First-principles data

intermetallic Ca2MgAu2 [C2/m] by r2SCAN → spectral width of the hyperbolic regime 0.00 eV, mean imaginary part of the interband dielectric function from 800 to 2500 nm 38
ZrTi2SnC [P4/mmm] by r2SCAN → density of states at the Fermi level with spin-orbit coupling 0.36 per eV per atom
gold scandium selenide (AuSc5Se4) [I4/m] by r2SCAN → σ_abs/V for a small spherical nanoparticle in water at λ = 400–700 nm 32 μm²/μm³, σ_abs/V for a small spherical nanoparticle in water at λ = 700–1350 nm 7.7 μm²/μm³
strontium zinc germanide (SrZnGe) [P63/mmc] by r2SCAN → volume per atom 24.6 Å3/atom
intermetallic Mg4Pt5Ga [P4/mmm] by r2SCAN → spectral width of the hyperbolic regime 0.00 eV, mean imaginary part of the interband dielectric function from 800 to 2500 nm 33
Ac3Cu3Bi4 [I-43d] by HSE06 → calculated minimum vertical gap between the valence and conduction bands 0.66 eV
Si0.54P0.29Ba0.17O1.975 glass by r2SCAN with HSE06's shift (remark: a learned potential made the glass) → calculated Tauc gap energy ET 7.031 eV, index of refraction (n) for 633 nm light 1.540
skutterudite LaOs4Sb12 by vdW-DF-cx → volume per atom 23.9 Å3/atom
Sr6NiRu2O12 [C2/m] by r2SCAN+U → Ru a-axis RMS displacement at 298 K 0.052 Å, root mean square displacement (RMSD) of Ru along the crystallographic b axis at 298 K 0.052 Å, root mean square atomic displacement (Ru, ∥ c, 298 K) 0.059 Å, O a-axis RMS displacement at 298 K 0.093 Å, root mean square displacement (RMSD) of O along the crystallographic b axis at 298 K 0.094 Å, root mean square atomic displacement (O, ∥ c, 298 K) 0.088 Å
lanthanum hafnium selenide (La2HfSe5) [Pnma] by r2SCAN → average Bader charge of La 1.84 e, average Bader charge of Hf 2.10 e, average Bader charge of Se -1.16 e
Ga2SeS2 [Imm2] by r2SCAN with spin–orbit coupling (remark: The undoped crystal's own electrons and holes change the coefficient by 10 μV/K or more up to 10¹⁸ per cm³ at 900 K, and the second set's often at heavier doping and lower temperature too. Those values hang on the gap, and on giving electrons and holes the same relaxation time. r2SCAN usually makes a gap too narrow. HSE06 gives these bands a gap of 1.66 eV) → Seebeck coefficient along a at zero doping and T = 600 K -151 uV/K, Seebeck coefficient along a at zero doping and T = 900 K -77 uV/K, intrinsic Seebeck coefficient along the b axis at 600 K -843 uV/K, intrinsic Seebeck coefficient along the b axis at 900 K -615 uV/K, thermopower S (undoped, c direction, 600 K) -895 uV/K, thermopower S (undoped, c direction, 900 K) -651 uV/K
β-gallia [C2/m], fluorine interstitial defect, at the allowed chemical potentials that minimize its formation energy by r2SCAN with HSE06 band edges → defect formation energy at the valence band maximum (q = +3) 0.14 eV, defect formation energy at the valence band maximum (q = +2) 0.41 eV, defect formation energy at the valence band maximum (q = +1) 1.38 eV, defect formation energy at the valence band maximum (q = 0) 3.44 eV, defect formation energy at the valence band maximum (q = -1) 4.97 eV
K2AgF3 [Immm] by PBEsol → hole eff. mass (directional harmonic avg.) 2.143 m0
CsRu(SO4)2 [C2/m] by r2SCAN → EFG tensor eigenvalue Vzz for Cs -7.50 ×10²¹ V/m², electric field gradient asymmetry η at the cesium nucleus 0.62, magnitude of the Cs quadrupole coupling constant 0.622 MHz, frequency of the uppermost Cs NQR line 0.128 MHz, EFG tensor eigenvalue Vzz for Ru -16.7 ×10²¹ V/m², electric field gradient asymmetry η at the ruthenium nucleus 0.62
chromium molybdenum vanadium oxide (Cr2MoVO6) [R3], antimony incorporated on the chromium sublattice (site 2 of 2), 1 out of 8 by HSE06 (remark: doubtful: it relaxed to a cell whose proportions differ from the given one's by over 8%) → mean density of states in a window of roughly ±0.4 eV centred on EF 0.000 states/eV per atom, total spin magnetic moment of the cell 1 μ_B, largest local spin magnetic moment μ_spin 2.531 μ_B
Ta2MoSi6 [C222] by r2SCAN → second-order elastic constant C11 407 GPa, second-order elastic constant C12 78.1 GPa, second-order elastic constant C13 95.5 GPa, second-order elastic constant C22 369 GPa, second-order elastic constant C23 118 GPa, second-order elastic constant C33 479 GPa
barium zinc nitride (Ba6Zn2N) [P21/c] by r2SCAN → Ba 5d PDOS at EF (states/eV/Ba atom) 0.42, Zn 3d PDOS at EF (states/eV/Zn atom) 0.002, N 2p PDOS at EF (states/eV/N atom) 0.061
Bi3PSe3 [P21/m] by r2SCAN+rVV10 → density of states effective mass of holes 0.81 m0, effective density of states for holes at T = 300 K 1.8e+19 cm^-3, splitting of the top two valence bands 0.03 eV
intermetallic La3Ga2 [P4/mbm] by r2SCAN → spectral width of the hyperbolic regime 0.00 eV, mean imaginary part of the interband dielectric function from 800 to 2500 nm 44
BaZn2GeAl [I4mm] by HSE06 → calculated energy gap 0.00 eV
barium mercury phosphide (Ba3Hg2P4) [C2/m] by HSE06 → calculated band gap with SOC 0.00 eV
intermetallic Ti8Rh3Pd [P4/mmm] by r2SCAN → Ti 3d PDOS at EF (states/eV/Ti atom) 0.48, Rh 4d PDOS at EF (states/eV/Rh atom) 0.20, Pd 4d PDOS at EF (states/eV/Pd atom) 0.26
Ca6Al3Si8N18 [P1] by r2SCAN → effective density of states for holes at T = 300 K 1.6e+20 cm^-3, ΔE to next VB (same spin) 0.21 eV, depth of the opposite-spin valence-band top below the VBM 0.07 eV
intermetallic La4Pd3Al [Pmm2] by r2SCAN → second-order elastic constant C44 21.0 GPa, second-order elastic constant C55 9.0 GPa, second-order elastic constant C66 23.3 GPa
SrSc2(SeO3)4 [P-1], nitrogen incorporated on the oxygen sublattice, 2i position, fractional coordinates 0.28, 0.02, 0.68 by r2SCAN with HSE06 band edges → (+3/+2) triple donor level above the valence band 1.27 eV, (+3/+2) triple donor level below the conduction band 4.36 eV, acceptor ionization energy (0/-1) 1.82 eV, (0/-1) acceptor level below the conduction band 3.80 eV
bismuth copper tin selenide (BiCuSnSe3) [P21/m] by r2SCAN+rVV10 → B 35.6 GPa
intermetallic YLuZr [P3m1] by r2SCAN → ρ0λ within the basal plane 12.04 10⁻¹⁶ Ω m², ρ0λ along c 20.65 10⁻¹⁶ Ω m²
ordered Ga0.75Al0.25As0.75Sb0.25 [R3m], [0001]–[1-100] shear strain: +2.4% by GAM → strain-induced change in total energy 1.532 meV per atom, stress in shear 0.786 GPa
LaHfOxNy glass (La:Hf = 73:27, O:N = 94:6) by r2SCAN+rVV10 (remark: a learned potential made the glass) → density d 7.01 g/cm^3
strontium tin sulfide (SrSnS3) [Pnma], evaluated at temperature T = 600 K by r2SCAN → phonon frequency below which 50% of the heat is carried for a grain size of 100 nm 52 1/cm, phonon frequency below which 90% of the heat is carried for a grain size of 100 nm 140 1/cm
CeSe4Br6 [P-1] by r2SCAN+rVV10 → conduction-band effective mass 11.00 m0
Hf4SnS9Se [P3m1], at 2 GPa by rev-vdW-DF2 → hole eff. mass (directional harmonic avg.) 0.303 m0